Computed values

DFT (r2SCAN) gives Y6AlGaN2 [Fm-3m] a density of states within about 0.4 eV of the Fermi energy of 0.374 states/eV per atom, a Γ-point frequency of the computational cell's topmost phonon branch of 441.3 1/cm and a mixing enthalpy with respect to Pm-3m Y3GaN and Pm-3m Y3AlN of 0.127 meV per atom.
WC gives Pd2NiSn [P4/mmm] a density of states within about 0.2 eV of the Fermi energy of 0.458 states/eV per atom and an average Fermi velocity of 1.749 10⁵ m/s.